Task: estimate the r2SCAN result for DyMgNi₄ (space group F4̄3m, No. 216) (remark: 4f moments left out).
Answer: net magnetic moment 0.61 μB per formula unit

Task: estimate the r2SCAN+rVV10 result for ScGaO₃ (space group Pna2₁, No. 33).
Answer: magnetic moment per formula unit 0.00 μB

Q: What does r2SCAN give for BaSr₃Nb₂Mo₂O₁₂ (space group P4̄, No. 81)?
A: The total spin moment is 0.00 μB per formula unit.

Task: estimate the HSE06 result for KMnS₂ (space group C2/c, No. 15) (remark: other calculations of this phase find no net moment).
Answer: total spin moment 2.0 μB per formula unit

Q: What does r2SCAN give for YSb₃Se₆ (space group P2₁/m, No. 11)?
A: The net magnetic moment per f.u. is 0.00 μB.

Q: What does r2SCAN give for Fe₈Al₃ (space group R3̄m, No. 166)?
A: The net magnetic moment is 19.46 μB per formula unit.

Q: What does revTPSS give for CoBe (space group Pm3̄m, No. 221)?
A: The total magnetic moment is 0.3 μB/formula unit.

Task: estimate the r2SCAN result for BeAlB (space group F4̄3m, No. 216).
Answer: net magnetic moment 0.00 μB/formula unit

Q: What does LDA give for lanthanum chromite (space group Pm3̄m, No. 221) (remark: not the ground state)?
A: The magnetic moment is 3.00 μB per formula unit.

Q: What does r2SCAN+U give for Li₂Mn₂CrO₆ (space group P2₁, No. 4)?
A: The net moment per formula unit is 0.00 μB.

Task: estimate the r2SCANh result for La₁₂Bi₃NbO₂₈ (space group C2/m, No. 12).
Answer: magnetic moment 0.00 μB per formula unit

Task: estimate the r2SCAN result for ThP (space group Fm-3m).
Answer: net magnetic moment 0.00 μB/formula unit

Q: What does rev-vdW-DF2 give for SnReS₂Te₂ (space group P6̄m2, No. 187)?
A: The magnetic moment is 0.00 μB/formula unit.

Task: estimate the r2SCAN+rVV10 result for RbSc₂F₇ (space group Cmmm, No. 65).
Answer: magnetic moment per formula unit 0.00 μB

Q: What does r2SCAN give for Ge2O3 (space group R-3c)?
A: The total spin moment is 0.00 μB per formula unit.

Q: What does r2SCAN give for TiMn₄Al₃ (space group R3̄m, No. 166)?
A: The total spin moment is 11.16 μB/formula unit.